Calculated properties

BaSiF6 in R-3m, F vacancy
functional: r2SCAN with HSE06 band edges
number of unpaired electrons per defect of charge +1: 0.00
number of unpaired electrons per defect of charge 0: 1
number of unpaired electrons per defect of charge -1: 0.00

SrY<sub>2</sub>Si<sub>3</sub>O<sub>10</sub> in P-1, vacant silicon site, site 2i at 0.17 0.23 0.04
functional: r2SCAN with HSE06 band edges
remark: further charges may be stable
number of unpaired electrons per defect of charge +3: 1
number of unpaired electrons per defect of charge +2: 0.00
number of unpaired electrons per defect of charge +1: 1
number of unpaired electrons per defect of charge 0: 0.00
number of unpaired electrons per defect of charge -2: 0.00
number of unpaired electrons per defect of charge -4: 0.00

Al<sub>3</sub>BC<sub>3</sub> in P6<sub>3</sub>cm, cobalt at the aluminum position, site 6c at 0.35 0 0.89
functional: r2SCAN with HSE06 band edges
number of unpaired electrons per defect of charge -1: 3
number of unpaired electrons per defect of charge -2: 2

foordite (SnNb<sub>2</sub>O<sub>6</sub>), hydrogen at an interstitial site
functional: r2SCAN with HSE06 band edges
number of unpaired electrons per defect of charge +1: 0.00
number of unpaired electrons per defect of charge 0: 1
number of unpaired electrons per defect of charge -1: 0.00

Sr<sub>3</sub>BN<sub>3</sub> in P4/mmm, vacant nitrogen site, site 1c at 0.5 0.5 0
functional: r2SCAN with HSE06 band edges
remark: further charges may be stable
number of unpaired electrons per defect of charge +2: 1
number of unpaired electrons per defect of charge +1: 0.00

polar orthorhombic HfO<sub>2</sub> in Pca2<sub>1</sub>, lithium at the hafnium position
functional: r2SCAN with HSE06 band edges
number of unpaired electrons per defect of charge +1: 0.00
number of unpaired electrons per defect of charge 0: 1
number of unpaired electrons per defect of charge -1: 0.00
number of unpaired electrons per defect of charge -3: 0.00

sulvanite-type Cu<sub>3</sub>VTe<sub>4</sub>, antisite vanadium on the copper sublattice
functional: r2SCAN+rVV10 with HSE06 band edges
number of unpaired electrons per defect of charge +1: 3
number of unpaired electrons per defect of charge 0: 4
number of unpaired electrons per defect of charge -2: 2

Ca2AuSb in Fm-3m, Sb vacancy
functional: r2SCAN+rVV10 with HSE06 band edges
number of unpaired electrons per defect of charge +1: 0.00
number of unpaired electrons per defect of charge 0: 1

chalcopyrite CuGaSe2 in I-42d, Cu on Ga's site
functional: r2SCAN with HSE06 band edges
number of unpaired electrons per defect of charge -1: 1
number of unpaired electrons per defect of charge -2: 0.00

YCuOSe in P4/nmm, zirconium at the yttrium position
functional: r2SCAN with HSE06 band edges
number of unpaired electrons per defect of charge +1: 0.00
number of unpaired electrons per defect of charge 0: 1
number of unpaired electrons per defect of charge -1: 0.00

K<sub>3</sub>Cd<sub>2</sub>SbO<sub>6</sub> in C2/m, silicon at the antimony position
functional: r2SCAN with HSE06 band edges
remark: further charges may be stable
number of unpaired electrons per defect of charge 0: 1
number of unpaired electrons per defect of charge -1: 0.00

MgCoBO4 in Pnma, Mg on Co's site
functional: r2SCAN with HSE06 band edges
remark: further charges may be stable
number of unpaired electrons per defect of charge 0: 1
number of unpaired electrons per defect of charge -1: 0.00